DFT results

CoMn2Ni [P4/mmm], lattice parameters set to CoPt2Ni values by SevenNet-l3i5 (machine-learned potential) -> softest optical mode frequency at q = 0 (negative if unstable) 83.56 cm^-1
MnIn2Al6 [P-62c] by SevenNet-l3i5 (machine-learned potential) -> softest optical mode frequency at q = 0 (negative if unstable) 26.34 cm^-1
Sc3NiCu2 [Cmmm], P = 6 GPa by CHGNet 0.3.0 (machine-learned potential) -> softest optical mode frequency at q = 0 (negative if unstable) 37.97 cm^-1
CsBeBrCl2 [Cc], +2.4% axial strain along [100] at fixed cross-section by PBEsol -> softest optical mode frequency at q = 0 (negative if unstable) 35.75 cm^-1, direction-averaged optical dielectric constant 2.646, isotropically averaged refractive index n(λ → ∞) 1.627
LaFBr2 [P6_3/mmc], +1.5% axial strain along [11-20] at fixed cross-section by PBEsol+D3(BJ) (remark: doubtful: it relaxed to a cell whose proportions differ from the given one's by over 8%) -> softest optical mode frequency at q = 0 (negative if unstable) 26.70 cm^-1
PdTe5 [P2/m] by PET-OMAD-S (machine-learned potential) -> softest optical mode frequency at q = 0 (negative if unstable) 61.19 cm^-1
ZrNiCuSi2 [I-4m2] by HSE06 -> softest optical mode frequency at q = 0 (negative if unstable) 164.9 cm^-1
TaTiNb4Si4 [P4/m], (001) plane strained biaxially by +1%, remaining dimensions unchanged by HSE06 -> softest optical mode frequency at q = 0 (negative if unstable) 92.87 cm^-1